First-principles data

compound & symmetry & method & result \\
\hline
tetragonal TiCu2Co2 & I4/mmm & r2SCAN+rVV10 & unit cell volume 121.2 Å³; number of atoms in the cell 10 \\
rhombohedral Cu2TeBr6 & R-3 & rev-vdW-DF2 & unit cell volume (hexagonal axes) 761.3 Å³; number of atoms in the cell 27 \\
In4P3As & Amm2 & PET-OMAD-S (machine-learned potential) & unit cell volume 417.5 Å³; number of formula units Z 2 \\
AuInSn & P-1 & r²SCAN & volume of the conventional unit cell (6 atoms) 142.9 Å³ \\
orthorhombic NiBi3 & Pnma & revTPSS & volume of the unit cell 409.0 Å³; number of atoms in the cell 16 \\
orthorhombic Ta4WMo & Amm2 & GGA-PBEsol & conventional cell volume 201.9 Å³; number of formula units Z 2 \\
orthorhombic TaVNbCN2 & Amm2 & PET-OMat-S (machine-learned potential) & unit-cell volume 263.4 Å³; number of atoms in the cell 24 \\
tetragonal SrHg2F8 & I422 & r²SCAN & cell volume V 365.9 Å³; number of formula units Z 2 \\